DFT results

r2SCAN run on Hf2MnCdC in P4/mmm, tetragonal (remark: doubtful: a missing or small moment may come from starting with too little spin, or none) finished: volume of the conventional unit cell (5 atoms) = 78.28 Å³
PET-OMat-S (machine-learned potential) run on MoN in P63/mmc finished: volume of the conventional unit cell = 80.72 Å³, number of formula units Z = 4
r2SCAN run on WPd2Pt3 in P2/m, monoclinic finished: volume of the conventional unit cell (Z = 1) = 90.78 Å³, volume per atom = 15.13 Å³
r2SCAN run on Ba2PdAu3Sn4 in P-4m2, tetragonal finished: volume of the conventional unit cell = 258.7 Å³, number of atoms in the cell = 10